{"compound": "indium tin oxide In2Sn2O7", "space_group": "Fd-3m, No. 227", "system": "holes in the valence band", "method": "HSE06 + spin-orbit coupling", "thermoelectric power (TEP) at 300 K with doping of 1e+18 per cubic centimetre [μV/K]": 653, "thermoelectric power (TEP) at 300 K with doping of 1e+19 per cubic centimetre [μV/K]": 455, "thermoelectric power (TEP) at 300 K with doping of 1e+20 per cubic centimetre [μV/K]": 265, "thermoelectric power (TEP) at 300 K with doping of 1e+21 per cubic centimetre [μV/K]": 101}
{"compound": "intermetallic Ni2AuSn4", "space_group": "R-3m, No. 166", "method": "r2SCAN+rVV10+SOC", "density of states within about 0.4 eV of the Fermi energy [states/eV per atom]": 0.355}
{"compound": "henmilite Ca2Cu[B(OH)4]2(OH)4", "space_group": "P-1, No. 2", "method": "r2SCAN meta-GGA", "m_h at 20° to [100] [m₀]": 4.2, "hole effective mass along a direction 5° from [10−1] [m₀]": 9.3}
{"compound": "monoclinic HfO2", "space_group": "P21/c", "system": "S on O's site next to interstitial O", "method": "PBE0", "remark": "S_O–O_i(+6) has rearranged away from the named sites; S_O–O_i(+6) may not be converged; S_O–O_i(+4) has rearranged away from the named sites", "(6+/4+) transition level above the valence band [eV]": 1.25}
{"compound": "gallium arsenide (GaAs)", "system": "Se dopant on an As site complexed with a Se dopant on an As site", "method": "r2SCAN meta-GGA", "remark": "the host may rearrange around Se_As–Se_As(0); at or just beyond a band edge in HSE06", "(2+/0) transition level above the valence band [eV]": 1.12}
{"compound": "ordered Mg0.5Zn0.5BeSe2", "space_group": "I-4, No. 82", "method": "SG4", "direction-averaged optical dielectric constant": 6.189, "long-wavelength refractive index n_∞ averaged over polarisation directions": 2.488, "optical birefringence (extraordinary minus ordinary)": -0.036}
{"compound": "intermetallic Mn2Ni3Zn", "space_group": "P4/mmm, No. 123", "method": "r2SCAN + spin-orbit coupling", "magnetization due to electron spin [T]": 1.58}
{"compound": "ordered SrTe0.25Se0.75", "space_group": "R-3m, No. 166", "method": "DFT (PBEsol)", "lowest zone-centre optic mode frequency (negative when imaginary) [cm⁻¹]": 57.19, "direction-averaged optical dielectric constant": 5.659, "long-wavelength refractive index n_∞ averaged over polarisation directions": 2.379, "optical birefringence (extraordinary minus ordinary)": -0.010}
{"compound": "amorphous Ge13Te69Se18", "method": "r2SCAN+rVV10", "remark": "a learned potential made the glass", "volumetric mass density [g cm⁻³]": 5.309, "E-modulus [GPa]": 18.727, "mean number of nearest neighbours": 2.410, "bond length (mean) [Å]": 2.677, "energy of formation from the elements [eV per atom]": 0.039}
{"compound": "Pb(110)/Li2CN2(101) contact", "method": "r2SCAN+rVV10 with HSE06 band edges", "remark": "this method failed a lab check: a barrier's change between two metals on one substrate", "n-type Schottky barrier height [eV]": 2.79, "p-type Schottky barrier height [eV]": 2.13}
{"compound": "intermetallic La3Cu3Au2", "space_group": "Cmcm, No. 63", "method": "r2SCAN meta-GGA", "reflectance (λ = 450 nm) [%]": 43, "reflectance (λ = 550 nm) [%]": 51, "reflectance (λ = 633 nm) [%]": 64, "reflectance (λ = 650 nm) [%]": 65}
{"compound": "bismuth iridium oxide Bi5Ir2O12", "space_group": "C2/m, No. 12", "method": "r2SCAN meta-GGA", "closest Ir–O contact distance [Å]": 1.97, "closest Bi–O contact distance [Å]": 2.35}
{"compound": "La8Ir3Te4Se", "space_group": "R-3m, No. 166", "method": "r2SCAN+rVV10", "closest La–Ir contact distance [Å]": 2.92, "closest La–Se contact distance [Å]": 3.07, "closest La–Te contact distance [Å]": 3.22}
{"compound": "vanadium boride V3B4", "space_group": "Immm, No. 71", "method": "r2SCAN meta-GGA", "bulk modulus B_0 [GPa]": 293}
{"compound": "ordered Rb0.5Na0.5TlI2", "space_group": "P2/m, No. 10", "method": "r2SCAN+rVV10", "distance to the convex hull [meV per atom]": 37, "energy of cohesion [eV per atom]": 2.68, "ρ_calc [g cm⁻³]": 5.10, "ΔE_f with SOC [eV per atom]": -1.070}
{"compound": "ordered Ba0.25Sr0.75Sn0.25Ge0.75", "space_group": "Pmm2, No. 25", "method": "DFT (PBEsol)", "remark": "without LO-TO splitting", "highest Γ-point phonon frequency [cm⁻¹]": 183}
{"compound": "BaMoAsO6", "space_group": "P312", "method": "r2SCAN+U", "stiffness coefficient c11 [GPa]": 237, "stiffness coefficient c12 [GPa]": 126, "stiffness coefficient c13 [GPa]": 50.2, "stiffness coefficient c33 [GPa]": 110, "stiffness coefficient c44 [GPa]": 32.4, "stiffness coefficient c15 [GPa]": 18.7}
{"compound": "FeCoNiAl", "space_group": "F-43m", "method": "r2SCAN meta-GGA", "normalized volume derivative of the magnetic moment, (V/M)(dM/dV)": 0.43, "bulk modulus (K) [GPa]": 182}
{"compound": "LaPd2Sb2", "space_group": "P4/nmm", "method": "r2SCAN meta-GGA", "V_zz(La) [×10²¹ V/m²]": 0.80, "η of the EFG at La": 0.00, "La quadrupolar coupling constant C_Q (absolute value) [MHz]": 3.97, "position of the highest-frequency peak in the lanthanum NQR spectrum [MHz]": 0.851}
{"compound": "SrAg2Al3", "space_group": "P6/mmm", "system": "neutral Al vacancy, 36-atom cell", "method": "WC", "density of states within about 0.4 eV of the Fermi energy [states/eV per atom]": 0.335}
{"compound": "lithium hexafluorogallate (Li3GaF6)", "space_group": "Pna21, No. 33", "method": "r2SCAN meta-GGA", "m_h* along b [m₀]": 5.8, "a-axis hole mass m_h,a [m₀]": 20, "c-axis hole effective mass [m₀]": 21}
{"compound": "ordered Fe2Ga0.5Al0.5Sn", "space_group": "Pmmm, No. 47", "method": "DFT (PBEsol)", "longitudinal acoustic velocity (polycrystalline average) [km/s]": 5.933, "isotropic aggregate V_S [km/s]": 3.315, "Θ_D (elastic) [K]": 466.4}
{"compound": "SrCu(CO3)2", "space_group": "P-1, No. 2", "method": "r2SCAN+U", "V_zz(Sr) [×10²¹ V/m²]": 4.41, "η of the EFG at Sr": 0.76, "Sr quadrupolar coupling constant C_Q (absolute value) [MHz]": 32.6, "position of the highest-frequency peak in the strontium NQR spectrum [MHz]": 5.16, "V_zz(Cu) [×10²¹ V/m²]": -15.9, "η of the EFG at Cu": 0.04}
{"compound": "praseodymium indium telluride PrInTe2", "space_group": "R-3m, No. 166", "method": "a search for surface states (r2SCAN+rVV10, from the crystal's gap and with no slab)", "remark": "with no slab calculated; 4f levels left out", "theoretical E_g(surface, semilocal) [eV]": 0.00}